Simulation summary

When Pb₁₆O₁₅Se [Cm] is calculated with r2SCAN+rVV10, the unit cell volume is 1296 Å³ and the number of atoms in the cell is 64.

When YCr₂GeSi [I4mm] is calculated with DFT-r2SCAN (remark: not the ground state; doubtful), the unit-cell volume is 178.2 Å³ and the number of atoms in the cell is 10.

We ran DFT-r2SCAN on Ni₃Sn₂As₂ [R3̄m] and found that its unit cell volume (hexagonal axes) is 344.4 Å³ and its number of formula units Z is 3.

We ran DFT-HSE06 on NbRhP [Pnma] and found that its volume of the unit cell is 167.4 Å³ and its number of atoms in the cell is 12.

When Li₃AgSe₂ [Ibam] is calculated with DFT-r2SCAN, the volume of the conventional unit cell (Z = 4) is 474.0 Å³.

When MnRhPtAu [Pmmm] is calculated with PET-OMat-S (machine-learned potential), the cell volume V is 61.21 Å³ and the number of formula units Z is 1.

We ran rev-vdW-DF2 on InCdBiBr₆ [P312] and found that its conventional cell volume (Z = 1) is 323.6 Å³ and its volume per atom is 35.95 Å³.

We ran DFT-r2SCAN on Cd₂GaSi₂As₅ [C2] and found that its cell volume V (Z = 2) is 475.4 Å³.

We ran DFT-PBE on HfS₂ [Pa3̄] and found that its unit-cell volume (12 atoms) is 248.5 Å³ and its volume per atom is 20.71 Å³.

We ran DFT-PBEsol on Na2Ga2Se3Te [C2] and found that its unit cell volume is 441.9 Å³ and its number of formula units Z is 2.

We ran DFT-r2SCAN on Pd₅ZnSe [P4/mmm] and found that its cell volume V (Z = 1) is 109.5 Å³ and its volume per atom is 15.64 Å³.

When CaMn₂ZrO₆ [R3] is calculated with r2SCAN+U, the unit cell volume (hexagonal axes) is 348.3 Å³ and the number of atoms in the cell is 30.